Simulation summary

MgHg4O5 (I-4m2) / r2SCAN+rVV10 / unit-cell volume: 320.6 Å³ / number of formula units Z: 2
Ti₂Cd (I4/mmm, tetragonal) / PBEsol / cell volume V: 105.7 Å³ / number of atoms in the cell: 6 / volume per atom: 17.61 Å³
MgZn₃S₂Te₂ (P3m1, trigonal) / PET-OMAD-S (machine-learned potential) / conventional cell volume: 195.0 Å³ / number of formula units Z: 1
In₂Al₂BAs₄P (Cm, monoclinic) / r²SCAN / volume of the conventional unit cell (Z = 2): 444.8 Å³
KAgC₂N₂ (R-3m, rhombohedral) / r²SCAN / volume of the conventional unit cell (hexagonal axes): 416.2 Å³ / number of atoms in the cell: 18 / volume per atom: 23.12 Å³
Na₂LaBiS₄ (P2/m, monoclinic) / PBEsol / volume of the conventional unit cell (Z = 1): 193.1 Å³
TaWMo₂Ru₂Pt₂ (Cmmm, orthorhombic) / r²SCAN / unit cell volume (Z = 2): 241.6 Å³
Ga5InSb4As2 (P1) / PBEsol / unit cell volume (12 atoms): 329.3 Å³ / volume per atom: 27.45 Å³
MgO₂ (Immm, orthorhombic) / MS2 / conventional cell volume: 57.18 Å³ / number of atoms in the cell: 6 / volume per atom: 9.530 Å³
Sc₂Hg₂O (Fd-3m, cubic) / r2SCAN+rVV10 / unit cell volume: 781.6 Å³ / number of formula units Z: 8
TiSiC2 (P3m1) / PBE / cell volume V (Z = 2): 94.68 Å³ / volume per atom: 11.84 Å³
CoCr₂O₄ (F-43m, cubic) / PET-OMat-S (machine-learned potential) / unit cell volume: 611.1 Å³ / number of formula units Z: 8
Sr₁₀As₅ClBr₄ (R-3m, rhombohedral) / PBE / cell volume V (hexagonal axes): 2043 Å³ / number of formula units Z: 3
Ca8BiSb3O2 (Amm2) / SevenNet-0 (machine-learned potential) / unit-cell volume (Z = 2): 735.9 Å³
ZnLaLuSiO6 (R3) / optB86b-vdW / unit-cell volume (hexagonal axes, Z = 3): 329.6 Å³ / volume per atom: 10.99 Å³
CaIn2P2 (P63/mmc) / r²SCAN / conventional cell volume (Z = 2): 248.1 Å³